First-principles data

With CHGNet 0.3.0 (machine-learned potential), we obtain for ScAgSe2 (P2_12_12_1) a cell volume V (Z = 4) of 366.6 Å³.

Calculations on SiSe2 (I-42d) with DFT (PBEsol) yield a cell volume V (12 atoms) of 304.5 Å³ and a volume per atom of 25.37 Å³.

Calculations on In2Ge3SiS2 (P3m1) with r2SCAN+rVV10 yield a cell volume V of 193.8 Å³ and a number of formula units Z of 1.

Calculations on Au6In5Bi (R32) with r2SCAN meta-GGA yield a cell volume V (hexagonal axes, Z = 3) of 824.9 Å³.

With DFT (PBE), we obtain for Hf2ZrGeO8 (R3m) a cell volume V (hexagonal axes, Z = 3) of 384.8 Å³.

Calculations on Sr12P5N2 (C2/m) with r2SCAN+rVV10 yield a cell volume V of 1183 Å³ and a number of atoms in the cell of 38.

Calculations on Ir5Be3Si2 (R-3m) with r2SCAN meta-GGA yield a cell volume V (hexagonal axes, Z = 3) of 348.3 Å³.

Calculations on Ta3VC2Si2 (Pm) with HSE06 hybrid DFT yield a cell volume V (8 atoms) of 104.8 Å³ and a volume per atom of 13.10 Å³.

Calculations on Cu2Ga3 (P-3m1) with r2SCAN-L yield a cell volume V of 76.37 Å³ and a number of formula units Z of 1.

Calculations on Ti4PtLi (P4/mmm) with HSE06 hybrid DFT (remark: doubtful: it relaxed to a cell whose proportions differ from the given one's by over 8%) yield a cell volume V of 99.68 Å³, a number of formula units Z of 1 and a volume per atom of 16.61 Å³.

With HSE06 hybrid DFT, we obtain for MoPd3Rh5 (Imm2) a cell volume V of 252.1 Å³ and a number of atoms in the cell of 18.

With r2SCAN meta-GGA, we obtain for Cs2AuP (Cmcm) a cell volume V of 562.5 Å³, a number of formula units Z of 4 and a volume per atom of 35.16 Å³.

With SevenNet-0 (machine-learned potential), we obtain for LiSrLaHf3O9 (P3m1) a cell volume V (Z = 1) of 211.3 Å³.

With r2SCAN+rVV10, we obtain for Al2CO (Pmc2_1) a cell volume V (8 atoms) of 88.24 Å³.

With r2SCAN meta-GGA, we obtain for Zn2SiO4-III (Pnma) a cell volume V of 346.5 Å³, a number of formula units Z of 4 and a volume per atom of 12.38 Å³.

With PET-OMAD-S (machine-learned potential), we obtain for Cd4Se3Te (P3m1) a cell volume V of 237.0 Å³ and a number of atoms in the cell of 8.

With r2SCAN meta-GGA, we obtain for B1 ScSb a cell volume V of 204.3 Å³ and a number of atoms in the cell of 8.

With TPSS, we obtain for Ni3S2 (R32) a cell volume V (hexagonal axes) of 198.6 Å³ and a number of formula units Z of 3.

With r2SCAN meta-GGA, we obtain for NaPtRhO4 (Imma) a cell volume V (Z = 4) of 345.2 Å³.

With DFT (PBEsol), we obtain for α-quartz SiO2 (P3221) a cell volume V of 116.1 Å³ and a number of formula units Z of 3.

With HSE06 hybrid DFT, we obtain for Li3ScAs2 (P-3m1) a cell volume V of 95.13 Å³, a number of atoms in the cell of 6 and a volume per atom of 15.85 Å³.

With DFT-LDA, we obtain for AlBAs2 (Pmma) a cell volume V of 161.1 Å³ and a number of formula units Z of 2.

With EAM (force field), we obtain for TiTaMo4 (Cmmm) a cell volume V (12 atoms) of 194.1 Å³.

Calculations on Cs6S2ICl (P-6m2) with SevenNet-l3i5 (machine-learned potential) yield a cell volume V of 471.3 Å³ and a number of formula units Z of 1.